* BaRhAl2 [Pnma]: DFT-r2SCAN Rh–Al nearest-neighbor distance 2.50 angstrom, Ba–Rh nearest-neighbor distance 3.13 angstrom
* rock-salt thorium monophosphide: DFT-r2SCAN Th–P nearest-neighbor distance 2.93 angstrom
* S₄SiTe₄V₄ [F-43m]: DFT-r2SCAN V–S nearest-neighbor distance 2.31 angstrom, Si–Te nearest-neighbor distance 2.50 angstrom
* ordered Zr₀.₅Ti₀.₅Fe [P4/mmm]: DFT-r2SCAN Ti–Fe nearest-neighbor distance 2.70 angstrom, Zr–Fe nearest-neighbor distance 2.70 angstrom
* Ca₅Ge₃ [I4/mcm]: DFT-r2SCAN dNN(Ge–Ge) 2.56 angstrom, Ca–Ge nearest-neighbor distance 3.02 angstrom
* Sc2HfZn3 [P4/mmm]: DFT-r2SCAN Hf–Zn nearest-neighbor distance 2.85 angstrom, Sc–Zn nearest-neighbor distance 2.88 angstrom
* AsRhTi [P-62m]: DFT-r2SCAN Rh–As nearest-neighbor distance 2.43 angstrom, Ti–As nearest-neighbor distance 2.66 angstrom
* In₃Pt₂Ti₂Y [Amm2]: DFT-r2SCAN Ti–Pt nearest-neighbor distance 2.69 angstrom, Pt–In nearest-neighbor distance 2.77 angstrom, Y–Pt nearest-neighbor distance 2.89 angstrom, dNN(In–In) 2.94 angstrom
* C8H8N2O3 [P-1]: r2SCAN+rVV10 H–O nearest-neighbor distance 0.98 angstrom, H–N nearest-neighbor distance 1.04 angstrom, C–H nearest-neighbor distance 1.08 angstrom, C–O nearest-neighbor distance 1.25 angstrom, C–N nearest-neighbor distance 1.33 angstrom
* potassium tetrabromoaluminate [Pnna]: r2SCAN+rVV10 Al–Br nearest-neighbor distance 2.31 angstrom, K–Br nearest-neighbor distance 3.36 angstrom
* Al₂Si₃U₃ [I4cm]: DFT-r2SCAN Al–Si nearest-neighbor distance 2.56 angstrom, U–Si nearest-neighbor distance 2.75 angstrom
* AuCuGe₂Sr [I-4m2]: DFT-r2SCAN dNN(Ge–Ge) 2.53 angstrom, Au–Ge nearest-neighbor distance 2.57 angstrom, Cu–Ge nearest-neighbor distance 2.57 angstrom, Sr–Ge nearest-neighbor distance 3.34 angstrom
* Ga₁₆Hf₆Ni₇ [Fm-3m]: DFT-r2SCAN Ni–Ga nearest-neighbor distance 2.44 angstrom, Hf–Ga nearest-neighbor distance 2.76 angstrom
* Au₄Li₁₅ [I-43d]: DFT-r2SCAN Li–Au nearest-neighbor distance 2.66 angstrom, dNN(Li–Li) 2.73 angstrom
* Cu₂Ge₄La₃Pt₂ [Immm]: DFT-r2SCAN Cu–Ge nearest-neighbor distance 2.40 angstrom, Pt–Ge nearest-neighbor distance 2.55 angstrom, La–Cu nearest-neighbor distance 3.21 angstrom, La–Ge nearest-neighbor distance 3.24 angstrom
* O₉P₃Sn [P312]: DFT-r2SCAN P–O nearest-neighbor distance 1.47 angstrom, Sn–O nearest-neighbor distance 2.03 angstrom
* AlGa₂MgSr [I-4m2]: DFT-r2SCAN dNN(Ga–Ga) 2.55 angstrom, Ga–Al nearest-neighbor distance 2.72 angstrom, Mg–Ga nearest-neighbor distance 2.72 angstrom, Sr–Ga nearest-neighbor distance 3.36 angstrom
* Co₃GeSb₅ [P2/m]: DFT-r2SCAN Co–Ge nearest-neighbor distance 2.47 angstrom, Co–Sb nearest-neighbor distance 2.51 angstrom
* Ba₅Mn₄O₂₁Y₈ [I4/m]: r2SCAN+U Mn–O nearest-neighbor distance 2.03 angstrom, Y–O nearest-neighbor distance 2.26 angstrom, Ba–O nearest-neighbor distance 2.64 angstrom
* Cu₂Ga₉Sr₃ [Immm]: DFT-r2SCAN Cu–Ga nearest-neighbor distance 2.53 angstrom, dNN(Ga–Ga) 2.62 angstrom, Sr–Ga nearest-neighbor distance 3.17 angstrom
* Cu₂RhZr₃ [Cmmm]: DFT-r2SCAN Zr–Cu nearest-neighbor distance 2.78 angstrom, Zr–Rh nearest-neighbor distance 2.81 angstrom
* BiTe₄Y₅ [Immm]: r2SCAN+rVV10 Y–Te nearest-neighbor distance 3.07 angstrom, Y–Bi nearest-neighbor distance 3.08 angstrom
* Br₆CsHfTl [P-31c]: r2SCAN+rVV10 Hf–Br nearest-neighbor distance 2.61 angstrom, Tl–Br nearest-neighbor distance 3.30 angstrom, Cs–Br nearest-neighbor distance 3.52 angstrom
* Mo₂NaO₈Sc [P-3m1]: DFT-r2SCAN Mo–O nearest-neighbor distance 1.71 angstrom, Sc–O nearest-neighbor distance 2.09 angstrom, Na–O nearest-neighbor distance 2.53 angstrom